DFT results

When Cs2Te3 (space group #36) is calculated with r2SCAN+rVV10, the elastic constant C44 is 6.2 GPa, the elastic constant C55 is 11.2 GPa and the elastic constant C66 is 9.4 GPa.

When NiRhPdPt (space group I-4m2) is calculated with DFT (r2SCAN), the elastic constant C11 is 296 GPa, the elastic constant C12 is 192 GPa, the elastic constant C13 is 177 GPa, the elastic constant C33 is 311 GPa, the elastic constant C44 is 125 GPa and the elastic constant C66 is 137 GPa.

When Ca2Ru5B4 (space group #69) is calculated with DFT (r2SCAN), the elastic constant C44 is 75.4 GPa, the elastic constant C55 is 73.6 GPa and the elastic constant C66 is 32.1 GPa.

We ran r2SCAN+U on Sr5Ca3Mn5Ti3O24 (space group #1) and found that its elastic constant C44 is 115 GPa, its elastic constant C55 is 117 GPa, its elastic constant C66 is 115 GPa, its elastic constant C14 is -0.3 GPa, its elastic constant C15 is -1.7 GPa and its elastic constant C16 is 0.4 GPa.